PET-OMAD-S (machine-learned potential) gives rhombohedral InTlBr3 (R3) a volume of the conventional unit cell (hexagonal axes, 30 atoms) of 1060 Å³ and a volume per atom of 35.33 Å³.
PBEsol predicts that triclinic Sn2CdMgP2As2 (P1) has a volume of the conventional unit cell of 210.1 Å³ and a number of formula units Z of 1.
LDA predicts that Zn2SO (P4/mmm) has a volume of the conventional unit cell (Z = 1) of 50.13 Å³.
PBE gives orthorhombic Sn2AlPtLa2 (Imm2) a volume of the conventional unit cell (Z = 2) of 322.8 Å³ and a volume per atom of 26.90 Å³.
RPBE gives tetragonal InLaSrO4 (I4mm) a volume of the conventional unit cell of 226.0 Å³ and a number of atoms in the cell of 14.
PBEsol gives hexagonal Zn5Ag (P-62m) a volume of the conventional unit cell (Z = 1) of 85.61 Å³.
r2SCAN predicts that ZrCuSiAs-type MnLaAsO has a volume of the conventional unit cell of 153.9 Å³, a number of atoms in the cell of 8 and a volume per atom of 19.24 Å³.
LDA gives Ca2Ag (I4/mmm) a volume of the conventional unit cell of 167.2 Å³ and a number of formula units Z of 2.
r²SCANh gives monoclinic MoCd8Hg2CuTe8Se4 (Cm) a volume of the conventional unit cell of 1520 Å³, a number of formula units Z of 2 and a volume per atom of 31.66 Å³.
r²SCAN+rVV10 predicts that K2VSbSe2S3 (P21/m) has a volume of the conventional unit cell (18 atoms) of 521.3 Å³.
HSE12s predicts that monoclinic CrNb6 (C2/m) has a volume of the conventional unit cell of 238.0 Å³, a number of atoms in the cell of 14 and a volume per atom of 17.00 Å³.
Stillinger-Weber (force field) gives orthorhombic ZnHg3S2Se2 (Cmm2) a volume of the conventional unit cell of 403.5 Å³, a number of formula units Z of 2 and a volume per atom of 25.22 Å³.
r2SCAN gives trigonal Zn8Ag3Sc (P3m1) a volume of the conventional unit cell of 185.0 Å³ and a number of formula units Z of 1.
HSE06 gives tetragonal V4MgO5 (I4/m) a volume of the conventional unit cell (20 atoms) of 196.4 Å³ and a volume per atom of 9.820 Å³.
PBE predicts that hexagonal AgNi (P-6m2) has a volume of the conventional unit cell (2 atoms) of 28.78 Å³.
HSE06 gives AgGaSeS (Pc) a volume of the conventional unit cell of 375.5 Å³, a number of formula units Z of 4 and a volume per atom of 23.47 Å³.